DFT results

* Y8Ru3Au2 (Cmmm): DFT-r2SCAN R(450 nm) 48 %, R(550 nm) 52 %, R(633 nm) 51 %, R(650 nm) 51 %
* orthorhombic intermetallic Mg2Pd3Ag3 (Pmmm, No. 47): DFT-r2SCAN R(450 nm) 57 %, R(550 nm) 63 %, R(633 nm) 65 %, R(650 nm) 65 %
* monoclinic magnesium manganese tantalum nitride (Mg2MnTaN4) (P2/m, No. 10): DFT-r2SCAN R(450 nm) 33 %, R(550 nm) 29 %, R(633 nm) 27 %, R(650 nm) 26 %
* tetragonal lanthanum osmium silicide (LaOs2Si2) (I4/mmm, No. 139): DFT-r2SCAN R(450 nm) 39 %, R(550 nm) 39 %, R(633 nm) 35 %, R(650 nm) 36 %
* orthorhombic intermetallic Y2NiIrZn (Imm2, No. 44): DFT-r2SCAN R(450 nm) 49 %, R(550 nm) 49 %, R(633 nm) 49 %, R(650 nm) 51 %
* tetragonal ordered Ta0.2Nb0.8Rh (P4/mmm, No. 123): DFT-r2SCAN R(450 nm) 61 %, R(550 nm) 64 %, R(633 nm) 60 %, R(650 nm) 59 %
* orthorhombic intermetallic Ti3NbSn2 (Cmmm, No. 65): DFT-r2SCAN R(450 nm) 48 %, R(550 nm) 54 %, R(633 nm) 56 %, R(650 nm) 57 %
* orthorhombic europium digermanide (Cmmm, No. 65): DFT-r2SCAN R(450 nm) 51 %, R(550 nm) 54 %, R(633 nm) 54 %, R(650 nm) 56 %
* cubic aluminum germanide (Al3Ge) (Pm-3m, No. 221): DFT-r2SCAN R(450 nm) 91 %, R(550 nm) 92 %, R(633 nm) 92 %, R(650 nm) 92 %
* monoclinic intermetallic MgAu3In (P2_1/m, No. 11): DFT-r2SCAN R(450 nm) 68 %, R(550 nm) 75 %, R(633 nm) 76 %, R(650 nm) 76 %
* hexagonal intermetallic ThMgZn (P-62m, No. 189): DFT-r2SCAN R(450 nm) 66 %, R(550 nm) 71 %, R(633 nm) 73 %, R(650 nm) 74 %
* monoclinic Ba4Ge5Si2 (P2/m, No. 10): DFT-r2SCAN R(450 nm) 43 %, R(550 nm) 45 %, R(633 nm) 43 %, R(650 nm) 43 %
* Ti4FeIr5 (P4/mmm): DFT-r2SCAN R(450 nm) 55 %, R(550 nm) 51 %, R(633 nm) 48 %, R(650 nm) 48 %
* orthorhombic tantalum niobium antimonide (Ta5Nb6Sb) (Immm, No. 71): DFT-r2SCAN R(450 nm) 47 %, R(550 nm) 51 %, R(633 nm) 58 %, R(650 nm) 61 %
* SrPtSi (P213): DFT-r2SCAN R(450 nm) 52 %, R(550 nm) 49 %, R(633 nm) 49 %, R(650 nm) 48 %
* rhombohedral intermetallic BaPtZn2 (R-3m, No. 166): DFT-r2SCAN R(450 nm) 47 %, R(550 nm) 51 %, R(633 nm) 55 %, R(650 nm) 56 %